First-principles data

We ran r2SCAN+rVV10 on KAs₂Se₄ (P1̄, triclinic) and found that its electron effective mass is 0.56 m0.
We ran r2SCAN+D3(BJ) on TiSn₃SSe₇ (P3m1, trigonal) (at 4 GPa) and found that its lattice parameter a is 3.686 Å, its c lattice constant is 23.03 Å, its calculated density is 6.058 g cm⁻³, its average nearest-neighbor distance is 2.622 Å, its shortest Sn–neighbor distance in the first coordination shell is 2.570 Å and its maximum distance from Sn to its first-shell neighbors is 2.663 Å.
We ran r2SCAN with HSE06 band edges on Eu_Sm in RbSmO₂ (R3̄m, rhombohedral) (in the growth that favours it most) and found that its energy of formation for net charge +2 with the electron chemical potential at the VBM is -1.73 eV and its energy of formation for net charge -1 with the electron chemical potential at the VBM is 3.62 eV.
We ran DFT-r2SCAN on Sr₂AuIn₇ (P4mm, tetragonal) and found that its ε1 at 633 nm is -4.1 and its imaginary relative permittivity (2nk) at 633 nm is 26.
We ran DFT-r2SCAN on YScRuRh (P4mm) and found that its color coordinate L* is 72, its color coordinate a* is 2, its color parameter b* is 7 and its C*ab is 8.
We ran DFT-r2SCAN on Ti₃NiSi₃ (C2/m, monoclinic) and found that its interband imaginary permittivity ε″ at 0.5 eV is 61, its interband imaginary permittivity ε″ at 0.75 eV is 40, its interband imaginary permittivity ε″ at 1 eV is 34, its interband imaginary permittivity ε″ at 1.25 eV is 27, its interband imaginary permittivity ε″ at 1.5 eV is 24 and its interband imaginary permittivity ε″ at 2 eV is 19.
When Pt₂S₃Te (P3m1, trigonal) (-1.5% biaxial strain in the (0001) plane) is calculated with optB88-vdW, the volume is 20.5 Å3/atom.
We ran r2SCAN+rVV10 with HSE06 band edges on Tl_Cu in TlCuThSe₃ (Cmcm, orthorhombic) (remark: further charges may be stable) and found that its transition level (2+/0) above Ev is 0.72 eV, its transition level (2+/0) below Ec is 1.54 eV, its transition level (0/2-) above Ev is 1.82 eV, its transition level (0/2-) below Ec is 0.44 eV, its triple acceptor level (2-/3-) above Ev is 2.23 eV and its triple acceptor level (2-/3-) below Ec is 0.03 eV.
We ran optB88-vdW on TaZn (P4/mmm) and found that its DOS near EF (about ±0.2 eV) is 0.421 states/eV per atom, its average vF is 6.437 10⁵ m/s, its ħω_p (directional average) is 5.728 eV, its intraband plasma energy for polarisation parallel to the basal plane is 6.532 eV, its mean ρ0 × λ over crystal directions is 10.63 10⁻¹⁶ Ω m² and its ab-plane ρ × λ is 8.390 10⁻¹⁶ Ω m².
We ran r2SCAN+rVV10 on the 237Np Mössbauer spectrum of Na₃AcNp₂Te₆ (C2/m, monoclinic) and found that its Np Mössbauer shift δ (w.r.t. NpAl₂) is 25 mm/s.
When MgZnSeS (R3m, rhombohedral) is calculated with DFT-r2SCAN, the average phonon frequency of the Mg atoms is 258 1/cm, the average phonon frequency of the Zn atoms is 145 1/cm, the average phonon frequency of the Se atoms is 154 1/cm and the average phonon frequency of the S atoms is 248 1/cm.
We ran TASK on rock-salt BaO (Fm-3m) (+1% biaxial strain in the (001) plane, other dimensions held) and found that its theoretical band gap Eg is 3.35 eV. Experimentally, unstrained BaO (Fm-3m) has a band gap of 4.2 eV (single crystal).
We ran DFT-r2SCAN on NaScGe2O6 (C2/c) and found that its average on-site IFC (Na) is 43 N/m, its average on-site IFC (Sc) is 272 N/m, its average on-site IFC (Ge) is 591 N/m and its average on-site IFC (O) is 266 N/m.
When Sr₄Al₅ (P6₃/mmc, hexagonal) is calculated with DFT-r2SCAN, the width of the energy range where the principal components of Re ε differ in sign is 0.00 eV and the mean interband ε″ (800–2500 nm) is 33.
We ran DFT-HSE06 on YGaCl₄ (C2/c, monoclinic) and found that its theoretical smallest direct gap is 4.57 eV and its theoretical band gap with SOC is 4.37 eV.
We ran DFT-r2SCAN on Ca₄Pd₃Ag (Pmm2, orthorhombic) and found that its volume is 24.0 Å3/atom.
We ran revTPSS on tin(II) bromide (P3̄m1, trigonal) (remark: doubtful: it includes the strain energy of another functional's geometry) and found that its ΔE (vs. Pnma phase) is 32.36 meV per atom.
When Se substituting for Be in orthorhombic BeSiN2 (Pna21) (25% Se) is calculated with DFT-r2SCAN, the theoretical largest spacing between adjacent energy levels near the Fermi level is 1.600 eV and the theoretical energy separation between the highest filled and lowest empty states is 1.600 eV.
We ran r2SCAN+rVV10 with HSE06 band edges on Nb_Sn in 4H-tin disulfide (in the growth that favours it most) and found that its energy of formation for net charge +1 with the electron chemical potential at the VBM is -0.30 eV, its energy of formation for net charge 0 with the electron chemical potential at the VBM is 0.92 eV and its energy of formation for net charge -1 with the electron chemical potential at the VBM is 2.98 eV.
We ran optB88-vdW on D022 hafnium trialuminide (remark: without LO-TO splitting) and found that its ω_max(Γ) is 313 1/cm.
We ran r2SCAN+rVV10 on LiTlPuSe₃ (Cmcm, orthorhombic) and found that its formation energy relative to the convex hull is 40 meV per atom, its atomisation energy per atom is 3.89 eV per atom, its calculated density is 7.30 g cm⁻³ and its formation energy with SOC is -1.247 eV per atom.
We ran r2SCAN+rVV10 on V_S⁰ in Mo₂Se₃S (P6̄m2, hexagonal) (S-rich) and found that its defect formation energy without geometry optimisation is 3.58 eV and its change in net magnetic moment is 0.0 μB.
We ran r2SCAN+rVV10 on Sr₂Pd₃Sb₂ (P2₁/c, monoclinic) and found that its Vzz(Sr) is -2.92 ×10²¹ V/m², its quadrupole asymmetry parameter for strontium is 0.98, its Sr quadrupolar coupling constant CQ (absolute value) is 21.5 MHz, its highest-frequency Sr NQR line is 3.29 MHz, its Vzz(Sb) is 23.6 ×10²¹ V/m² and its quadrupole asymmetry parameter for antimony is 0.30.
When Ti2ZnN (Cmcm) is calculated with the RPA on formation and cohesion (on r2SCAN's orbitals), the RPA cohesive energy is 4.82 eV per atom.
We ran DFT-r2SCAN on La₂Hf₂O₅Se₂ (I4/mmm, tetragonal) and found that its dimensionless Fröhlich coupling strength for electrons is 1.91, its electron polaron stabilization energy is 108 meV and its polaron-renormalized electron effective mass is 1.1 m0.
When holes in SrCdBi₂ (I4/mmm, tetragonal) is calculated with r2SCAN with spin–orbit coupling (remark: The undoped crystal's own electrons and holes change the coefficient by 10 μV/K or more up to 10²⁰ per cm³ at 300 K, up to 10²¹ at 600 K and up to 10²¹ at 900 K, and the second set's often at heavier doping and lower temperature too. Those values, of which some even have their sign reversed, hang on the overlap, and on giving electrons and holes the same relaxation time. r2SCAN can close a real gap. HSE06 gives these bands no gap), the 900 K Seebeck coefficient when doped to 1e+18 carriers per cubic centimeter is -75 μV K⁻¹, the 900 K Seebeck coefficient when doped to 1e+19 carriers per cubic centimeter is -75 μV K⁻¹, the 900 K Seebeck coefficient when doped to 1e+20 carriers per cubic centimeter is -74 μV K⁻¹ and the 900 K Seebeck coefficient when doped to 1e+21 carriers per cubic centimeter is -14 μV K⁻¹.
When V₆WRh (Cmmm, orthorhombic) is calculated with DFT-r2SCAN (remark: metallic, and in good metals electrons carry most of the heat), the K/μ is 3.31, the speed of sound (longitudinal) is 5.92 km s⁻¹, the sound velocity vT (shear mode) is 2.75 km s⁻¹, the average sound velocity is 3.09 km s⁻¹, the θ_Debye is 387 K and the amorphous limit of the lattice thermal conductivity is 1.1 W/m·K.
When MgYAuCu (F4̄3m, cubic) is calculated with SevenNet-0 (machine-learned potential), the bulk elastic modulus is 75 GPa.
When Y₂NbRu₅B₂ (P4/mbm, tetragonal) is calculated with DFT-r2SCAN, the mean Y Bader volume is 12.9 Å3, the mean Nb Bader volume is 13.7 Å3, the mean Ru Bader volume is 17.6 Å3 and the mean B Bader volume is 8.4 Å3.
When V₃W₅ (Im3̄m, cubic) (-0.75% biaxial strain in the (110) plane) is calculated with DFT-r2SCAN, the lowest optical-branch frequency at the BZ center (negative for an imaginary mode) is 151.6 1/cm.
When Tb_La in rhombohedral lanthanum oxyfluoride (R3̄m, rhombohedral) (in the growth that favours it most) is calculated with r2SCAN with HSE06 band edges (remark: further charges may be stable), the energy of formation for net charge +1 with the electron chemical potential at the VBM is -0.48 eV, the energy of formation for net charge 0 with the electron chemical potential at the VBM is 0.33 eV and the energy of formation for net charge -1 with the electron chemical potential at the VBM is 5.54 eV.
When MgZrN₂ (I4₁/amd, tetragonal) is calculated with DFT (LDA), the E_f is -1.70 eV per atom.